{"formula": "Na5Ir2(HF2)F10", "sg": "P-1", "xc": "r2SCAN", "volume of the conventional unit cell [Å³]": 257.2, "number of formula units Z": 1}
{"formula": "As4GeO12", "sg": "Pbcn, #60", "xc": "r2SCAN", "conventional cell volume (Z = 4) [Å³]": 855.4, "volume per atom [Å³]": 12.58}